Computed values

Within DFT-HSE06, Ti2Ca3O7 (space group Cmcm) (wavelength: 589) is found to have a HSE06 refractive index at 589 nm of 2.11 and a HSE06 birefringence at 589 nm of 0.052.